First-principles data

Crystal	Symmetry	Theory	Result
MgMnB4	Cmmm	DFT (LDA)	TDDFT reflectance at 58.4 nm 26.3 %; TDDFT reflectance at 30.4 nm 0.61 %; TDDFT absorption depth at 58.4 nm 10.0 nm; TDDFT absorption depth at 30.4 nm 46.2 nm
Ca5Al2As2S5	P3m1	DFT (r2SCAN)	net magnetic moment μ 0.00 Bohr magnetons per atom
rock salt SrTe	Fm-3m, No. 225	DFT (LDA)	cell volume per atom 34.7 Å3/atom
FeAl(PO4)2	C2, No. 5	DFT (r2SCAN)	max. atomic moment 3.77 μ_B; μ_0M 0.00 T; energy gain of the FM state over the most stable alternative spin configuration -8 meV per magnetic atom